Simulation summary

Pu5Ru3 [I4/mcm] was studied in r²SCAN, where its Pu-site μ_spin magnitude (incl. SOC) equals 4.50 μ_B and its net spin magnetic moment including spin–orbit interaction equals 24.22 μB per formula unit. TiUI6 [#12] was studied in r2SCAN+U+rVV10, where its U-site μ_spin magnitude (incl. SOC) equals 2.10 μ_B, its Ti-site μ_spin magnitude (incl. SOC) equals 1.54 μ_B and its net spin magnetic moment including spin–orbit interaction equals 3.92 μB per formula unit. AmU2O6 [#3] was studied in r2SCAN+U, where its Am-site μ_spin magnitude (incl. SOC) equals 5.23 μ_B and its net spin magnetic moment including spin–orbit interaction equals 8.65 μB per formula unit. Ta3Se2S4 [#156] was studied in r2SCAN+rVV10, where its Ta-site μ_spin magnitude (incl. SOC) equals 0.31 μ_B and its net spin magnetic moment including spin–orbit interaction equals 2.00 μB per formula unit. PdFeTeO6 [#5] was studied in r2SCAN+U, where its Fe-site μ_spin magnitude (incl. SOC) equals 3.55 μ_B. RuSr2TlO6 [#12] was studied in r²SCAN, where its Ru-site μ_spin magnitude (incl. SOC) equals 1.58 μ_B. Ba3CePu2O9 [P-3m1] was studied in r2SCAN+U, where its Pu-site μ_spin magnitude (incl. SOC) equals 3.35 μ_B. Within r²SCAN, Sn2CuCoSc2 [#156] is found to have a Co-site μ_spin magnitude (incl. SOC) of 1.53 μ_B. Within r²SCAN, Pt8Pd2Mn [#12] is found to have a Mn-site μ_spin magnitude (incl. SOC) of 4.02 μ_B. Within r²SCAN, BiMnPa2O8 [I-4] is found to have a Mn-site μ_spin magnitude (incl. SOC) of 3.26 μ_B and a net spin magnetic moment including spin–orbit interaction of 4.00 μB per formula unit. MnIr2 [Cm] was studied in r²SCAN, where its Mn-site μ_spin magnitude (incl. SOC) equals 3.63 μ_B. MnNiRhPt [Pmmm] was studied in r²SCAN, where its Mn-site μ_spin magnitude (incl. SOC) equals 3.79 μ_B, its Ni-site μ_spin magnitude (incl. SOC) equals 0.83 μ_B, its Pt-site μ_spin magnitude (incl. SOC) equals 0.17 μ_B and its net spin magnetic moment including spin–orbit interaction equals 1.28 μB per formula unit.